Computed values

At the r2SCAN+rVV10 level, ZnNiMnTe3 (P21/m) shows a resistivity times mean free path along worst axis of 94.2 ×10⁻¹⁶ Ω m² and a spin polarisation of current of 29 %.
According to r2SCAN+U, NiCo2RhO6 (R3) has a resistivity times mean free path along worst axis of 107 ×10⁻¹⁶ Ω m² and a spin polarisation of current of 100 %.